Computed values

r²SCAN predicts that AlCoMn<sub>2</sub> (space group F-43m, cubic) has a net moment of 1.98 μB/formula unit. r2SCAN+rVV10 gives TaTlSe<sub>3</sub> (space group Pnma, orthorhombic) a net moment of 0.00 μB/formula unit. r²SCAN predicts that Ga<sub>3</sub>In<sub>2</sub>Zn<sub>3</sub>Cd<sub>2</sub>As<sub>5</sub>S<sub>5</sub> (space group Pmm2, orthorhombic) has a net moment of 0.00 μB/formula unit. r²SCAN gives CuNiY (space group Pmma, orthorhombic) a net moment of 0.00 μB/formula unit. r²SCAN predicts that La5NiSb3O16 (space group P-1) (remark: another spin order may be lower) has a net moment of 2.0 μB/formula unit. RPBE gives MnHfNi<sub>2</sub>O<sub>6</sub> (space group R3, rhombohedral) (remark: not the ground state) a net moment of 7.0 μB/formula unit. r²SCAN gives BaVS3 (space group F222) a net moment of 0.00 μB/formula unit. r²SCAN gives RhTc<sub>2</sub> (space group Cmcm, orthorhombic) a net moment of 0.00 μB/formula unit. PBE gives NiMnP (space group P4/nmm, tetragonal) a net moment of 0.00 μB/formula unit. PBEsol gives Ga<sub>4</sub>RuCo<sub>3</sub> (space group I4/mmm, tetragonal) a net moment of 0.00 μB/formula unit. r²SCAN predicts that NaTaWS4 (space group Pmmn) has a net moment of 0.00 μB/formula unit. r2SCAN+rVV10 predicts that UTeO<sub>5</sub> (space group Ama2, orthorhombic) has a net moment of 0.00 μB/formula unit.